DFT results

Sr2CdO3 (I4/mmm)
functional: HSE06 hybrid DFT
volume of the conventional unit cell (Z = 2): 190.7 Å³